We ran r2SCAN+rVV10 on C8H12ClCu in P-1 and found that its elastic constant (C24) is 3.4 GPa, its elastic constant (C25) is -0.1 GPa, its elastic constant (C26) is -1.3 GPa, its elastic constant (C34) is -0.4 GPa, its elastic constant (C35) is 2.0 GPa and its elastic constant (C36) is -2.0 GPa.
We ran r²SCAN on SrCaMgIn intermetallic in F-43m and found that its elastic constant (C11) is 40.8 GPa, its elastic constant (C12) is 23.5 GPa and its elastic constant (C44) is 32.2 GPa.